Simulation summary

HSE predicts that the hexagonal BaMn2O6Sr(10-11) surface in #194 (outermost layer BaO2 (out of BaO3), subsurface Sr, from the bulk band edges) has a VBM depth below vacuum of 5.44 eV.
HSE06+BSE gives orthorhombic Cl3F in #36 (at 4 gigapascals) a binding energy of the lowest Q = 0 exciton of 2.175 eV and an energy of the first bright exciton of 3.429 eV.
r²SCAN gives orthorhombic AsFrH2O4 in #43 a ΔE_hull of 0.0 meV atom⁻¹, a D_calc of 4.52 g/cm³ and an E_form (SOC) of -1.447 eV per atom.
r2SCAN+U gives CoFeAlO4 in P4122 (at 600 K) a percentage ratio of third-order to harmonic forces under classical thermal sampling of 20, a 4ph percentage of the scattering rate of heat-carrying modes of 6 and a coherence contribution to lattice thermal conductivity in percent of 11.
r2SCAN+rVV10 predicts that La2RuC in Immm has a magnitude of e²qQ/h at the Ru site of 323 MHz, a max. NQR freq. (Ru) of 96.7 MHz, an electric field gradient V_zz at C of -3.04 ×10²¹ V/m² and a carbon electric field gradient (EFG) asymmetry parameter of 0.01.
r²SCAN gives trigonal As2O7Tl4 in #164 an effective mass of electrons in the (001) plane of 0.44 m_e and a m_e* along c of 0.53 m_e.
r2SCAN+U predicts that monoclinic Cs3O6Sr2U in #12 has a uranium site moment of 0.91 μ_B.
r²SCAN predicts that GdRu2 in P63/mmc has an elastic tensor component C11 of 191 GPa, an elastic tensor component C12 of 142 GPa, an elastic tensor component C13 of 142 GPa, an elastic tensor component C33 of 216 GPa and an elastic tensor component C44 of 30.9 GPa.